Calculated properties

## Ta5Ge3 in I4/mcm
DFT (PBE) results
cell volume V: 538.1 Å³
number of atoms in the cell: 32

## AlScBi2O6 in I4/m
SevenNet-0 (machine-learned potential) results
cell volume V (Z = 2): 241.9 Å³

## W6MoTa in Cmmm
DFT (r2SCAN) results
cell volume V: 257.2 Å³
number of atoms in the cell: 16

## AlWTi2 in Fm-3m
DFT (r2SCAN) results
cell volume V: 254.4 Å³
number of atoms in the cell: 16

## HfTa4C5 (tetratantalum hafnium pentacarbide) in I4/mmm
DFT (r2SCAN) results
cell volume V (20 atoms): 227.4 Å³

## Al2AsSb in C222
DFT (PBEsol) results
cell volume V: 619.6 Å³
number of formula units Z: 6

## BiSnCu in F-43m
PBEsol+D3(BJ) results
cell volume V: 271.8 Å³
number of formula units Z: 4

## CaAg11Al in C2/m
DFT (r2SCAN) results
cell volume V (26 atoms): 485.2 Å³

## MgSc2O in R-3m
DFT (r2SCAN) results
cell volume V (hexagonal axes): 206.9 Å³
number of atoms in the cell: 12
volume per atom: 17.24 Å³

## Cd3SiO5 (tricadmium silicate) in P4/nmm
DFT (r2SCAN) results
cell volume V (Z = 2): 232.9 Å³
volume per atom: 12.94 Å³

## AlGa2P3 in Cc
DFT (r2SCAN) results
cell volume V (24 atoms): 488.7 Å³

## Ga5InBP7 in R3m
PET-OMAD-S (machine-learned potential) results
cell volume V (hexagonal axes): 820.5 Å³
number of atoms in the cell: 42

## B3P2N in Imm2
GFN1-xTB (tight binding) results
cell volume V (Z = 2): 116.9 Å³
volume per atom: 9.739 Å³

## AgAu in I41/amd
DFT (LDA) results
cell volume V: 131.8 Å³
number of formula units Z: 4

## Pb2ZrBaSe7 in Imma
DFT (PBEsol) results
cell volume V: 1328 Å³
number of formula units Z: 4
volume per atom: 30.18 Å³

## Ca3BaO4 in P4/mmm
CAM-B3LYP+SOC results
cell volume V: 128.9 Å³
number of formula units Z: 1